LiAl3SnSb2 (Imm2) by DD-RSH-CAM with spin-orbit coupling → calculated Eg^dir − Eg (DD-RSH-CAM) 0.39 eV
ZnGaAlTiN4 (Pc) by DD-RSH-CAM with spin-orbit coupling → calculated Eg^dir − Eg (DD-RSH-CAM) 0.36 eV
YSbSe3 (Pnma) by DD-RSH-CAM with spin-orbit coupling → calculated Eg^dir − Eg (DD-RSH-CAM) 0.07 eV
La3YSe6 (R-3) by DD-RSH-CAM with spin-orbit coupling → calculated Eg^dir − Eg (DD-RSH-CAM) 0.04 eV
BaInAlSe4 (P4/nbm) by DD-RSH-CAM with spin-orbit coupling → calculated Eg^dir − Eg (DD-RSH-CAM) 0.36 eV
Al5C3N (P63/mmc) by DD-RSH-CAM → calculated Eg^dir − Eg (DD-RSH-CAM) 0.77 eV
Sr3Ga3Ge2NbO14 (P321) by DD-RSH-CAM with spin-orbit coupling → calculated Eg^dir − Eg (DD-RSH-CAM) 0.10 eV
burnt lime by DD-RSH-CAM → calculated Eg^dir − Eg (DD-RSH-CAM) 0.43 eV